When the W/Ga2AsSb(110) interface is calculated with r2SCAN, the interface energy is 1.96 J/m².
When K7Ta(SO4)6 (R-3, rhombohedral) is calculated with r2SCAN, the calculated least direct gap with spin-orbit coupling is 4.03 eV.
When Ti6Co5Pt (Immm, orthorhombic) is calculated with r2SCAN, the shear modulus is 82.5 GPa, the Young's modulus is 213 GPa, the Poisson ratio is 0.29, the density is 7.79 g/cm³, the hydrostatic bulk modulus is 169 GPa and the universal anisotropy index is 0.04.
We ran PBEsol+DMFT on Ni7Ag (Fm-3m) (on the lattice of Cu7Ag) and found that its largest lasting moment of a d shell in the paramagnet is 0.443 μB, its largest instantaneous moment of a d shell is 1.044 μB and its mass enhancement of the quasiparticles is 2.986.
When the RhO2/diamond(110) interface is calculated with r2SCAN, the interface energy is 3.01 J/m².
When VCo2Ni (R-3m) is calculated with r2SCAN, the mean Bader charge (V) is 1.12 e, the mean Bader charge (Co) is -0.36 e and the mean Bader charge (Ni) is -0.40 e.
When the point defect Pb(Ge) (site 3 of 3) in Y2Pt3AlGe4 (P-4m2, tetragonal) (1 in 16) is calculated with optPBE-vdW (remark: doubtful: it includes the strain energy of another functional's geometry), the substitution energy is 1.54 eV.
We ran r2SCAN on Ba5Pd6Ge6 (Im-3m, cubic) and found that its electrons per atom (filled shells, Ba 5p) is 6.0, its band centre from the Fermi level (filled shells, Ba 5p) is -13.94 eV, its electrons per atom (filled shells, Pd 4d) is 9.4, its band centre from the Fermi level (filled shells, Pd 4d) is -3.31 eV, its electrons per atom (filled shells, Ge 4s) is 1.5 and its band centre from the Fermi level (filled shells, Ge 4s) is -8.72 eV.
When Ti2Co3Rh3 (R-3m) is calculated with PBEsol, the density of states within about 0.2 eV of the Fermi level is 1.199 states/eV per atom.
When MgHf2TiN4 (Imma) is calculated with r2SCAN, the states at Fermi level with spin-orbit coupling is 0.27 per eV per atom and the cohesive energy with spin-orbit coupling is 6.46 eV/atom.
When Cd2SnSiP4 (I-4, tetragonal) is calculated with r2SCAN+rVV10, the volume is 23.1 Å³/atom.
We ran r2SCAN on AuSb (Fm-3m, cubic) and found that its volume is 23.1 Å³/atom.